DFT results

[PET-OMAD-S (machine-learned potential)] Ca1 Se5 Zn4 (I-4m2): unit cell volume = 488.0 Å³, number of atoms in the cell = 20, volume per atom = 24.40 Å³
[r²SCAN+D3(BJ)] As2 Cd1 Ga2 (Cmmm): unit cell volume (Z = 2) = 201.6 Å³
[r²SCAN] Cd2 In1 Sr1 Zn1 (C2): unit cell volume (Z = 2) = 250.9 Å³
[r²SCAN] Si2 W1 Zr1 (P21/m): unit cell volume (Z = 2) = 126.4 Å³
[mBEEF] As1 Ba1 H1 Hg1 (P4/nmm) (remark: doubtful: it relaxed to a cell whose proportions differ from the given one's by over 8%): unit cell volume (Z = 2) = 189.1 Å³
[r²SCAN+rVV10] La3CoBi (I4/mcm): unit cell volume = 595.0 Å³, number of formula units Z = 4
[HSE06] ZrScTi2V2Ru2 (P-4m2): unit cell volume (8 atoms) = 131.7 Å³, volume per atom = 16.46 Å³
[PBEsol] Nb1 O10 P1 Sb2 (Pm): unit cell volume (14 atoms) = 195.0 Å³, volume per atom = 13.93 Å³
[HSE06+D3] Al2 Mg2 Se3 Te2 (P-3m1): unit cell volume (Z = 1) = 221.9 Å³
[r²SCAN] Cd4 K1 P3 (Amm2): unit cell volume (Z = 2) = 411.7 Å³
[r²SCAN] B1 C1 Na1 (P63/mmc): unit cell volume = 56.70 Å³, number of atoms in the cell = 6
[PBEsol] ordered RbCuS0.5Se0.5 (Amm2): unit cell volume (12 atoms) = 368.2 Å³
[r²SCAN] Al4 B1 P5 (I-4m2): unit cell volume = 373.8 Å³, number of formula units Z = 2, volume per atom = 18.69 Å³
[r²SCAN+D3(BJ)] 3R-tantalum diselenide: unit cell volume (hexagonal axes) = 198.7 Å³, number of atoms in the cell = 9
[GFN1-xTB (tight binding)] titanium (Ti) (Fddd) (remark: doubtful: it relaxed to a cell whose proportions differ from the given one's by over 8%): unit cell volume (8 atoms) = 149.4 Å³, volume per atom = 18.68 Å³
[r²SCAN+U] Mn1 Nb1 O4 (P-1): unit cell volume = 133.1 Å³, number of atoms in the cell = 12
[PBEsol+D3(BJ)] Au1 Na1 Te1 (P63mc) (remark: doubtful: it relaxed to a cell whose proportions differ from the given one's by over 8%): unit cell volume = 134.5 Å³, number of atoms in the cell = 6, volume per atom = 22.41 Å³
[PET-OMat-S+D3(BJ) (machine-learned potential)] antimony(III) telluride (Sb2Te3) (Pnma): unit cell volume = 636.1 Å³, number of atoms in the cell = 20
[SevenNet-0 (machine-learned potential)] Al1 As1 In1 P1 (P3m1): unit cell volume = 99.24 Å³, number of formula units Z = 1
[SevenNet-l3i5 (machine-learned potential)] Cr2 V1 (Fd-3m): unit cell volume (Z = 8) = 296.7 Å³, volume per atom = 12.36 Å³
[r²SCAN] Fe6Pd5Ni (Immm): unit cell volume = 319.1 Å³, number of atoms in the cell = 24
[EAM (force field)] Al1 Co1 Cu1 (Imma): unit cell volume (Z = 4) = 164.9 Å³, volume per atom = 13.74 Å³
[LDA] Ni3B (Pnma): unit cell volume = 141.1 Å³, number of formula units Z = 4
[r²SCAN] Gd1 I4 Na1 (P2/c): unit cell volume = 509.9 Å³, number of atoms in the cell = 12, volume per atom = 42.49 Å³